First-principles data

Formula & Space group & Functional & Result \\
\hline
Nb3Ta2O12 & Pbcn, No. 60 & DFT-r2SCAN & Ta 5d partial density of states at the Fermi level per eV per Ta atom 1.17; Nb 4d partial density of states at the Fermi level per eV per Nb atom 0.80; O 2p partial density of states at the Fermi level per eV per O atom 0.041 \\
Zn10Mg2Y & Fmmm, No. 69 & DFT-r2SCAN & Y 4d partial density of states at the Fermi level per eV per Y atom 0.77; Zn 3d partial density of states at the Fermi level per eV per Zn atom 0.005 \\
SnTiScC & P6_3mc, No. 186 & DFT-r2SCAN & Sc 3d partial density of states at the Fermi level per eV per Sc atom 0.37; Ti 3d partial density of states at the Fermi level per eV per Ti atom 0.56; Sn 5s partial density of states at the Fermi level per eV per Sn atom 0.018; Sn 5p partial density of states at the Fermi level per eV per Sn atom 0.12; C 2p partial density of states at the Fermi level per eV per C atom 0.032 \\
Cu4Ni & R-3m, No. 166 & DFT-r2SCAN & Ni 3d partial density of states at the Fermi level per eV per Ni atom 0.88; Cu 3d partial density of states at the Fermi level per eV per Cu atom 0.098 \\
Hf2Si & Pnma & DFT-r2SCAN & Hf 5d partial density of states at the Fermi level per eV per Hf atom 0.95; Si 3p partial density of states at the Fermi level per eV per Si atom 0.20 \\
Zn3Au4Pd & I4/mmm, No. 139 & DFT-r2SCAN & Pd 4d partial density of states at the Fermi level per eV per Pd atom 0.17; Au 5d partial density of states at the Fermi level per eV per Au atom 0.080; Zn 3d partial density of states at the Fermi level per eV per Zn atom 0.005 \\
PdSbSe4 & C2/m & r2SCAN+rVV10 & Pd 4d partial density of states at the Fermi level per eV per Pd atom 0.58; Sb 5s partial density of states at the Fermi level per eV per Sb atom 0.39; Sb 5p partial density of states at the Fermi level per eV per Sb atom 0.088; Se 4p partial density of states at the Fermi level per eV per Se atom 0.65 \\
Mg2Ba & Fd-3m, No. 227 & DFT-r2SCAN & Ba 5d partial density of states at the Fermi level per eV per Ba atom 2.05 \\
Y3Te2Se & I4/mmm, No. 139 & r2SCAN+rVV10 & Y 4d partial density of states at the Fermi level per eV per Y atom 0.86; Te 5s partial density of states at the Fermi level per eV per Te atom 0.009; Te 5p partial density of states at the Fermi level per eV per Te atom 0.083; Se 4p partial density of states at the Fermi level per eV per Se atom 0.047 \\
TiCu3 & Pmmn & DFT-r2SCAN & Ti 3d partial density of states at the Fermi level per eV per Ti atom 1.61; Cu 3d partial density of states at the Fermi level per eV per Cu atom 0.13 \\
Cu3Pt2Sr & P6/mmm, No. 191 & DFT-r2SCAN & Sr 4d partial density of states at the Fermi level per eV per Sr atom 0.23; Pt 5d partial density of states at the Fermi level per eV per Pt atom 0.25; Cu 3d partial density of states at the Fermi level per eV per Cu atom 0.11 \\
InSm3N & Pm-3m, No. 221 & DFT-r2SCAN & Sm 5d partial density of states at the Fermi level per eV per Sm atom 0.56; In 5s partial density of states at the Fermi level per eV per In atom 0.00; In 5p partial density of states at the Fermi level per eV per In atom 0.012; N 2p partial density of states at the Fermi level per eV per N atom 0.040 \\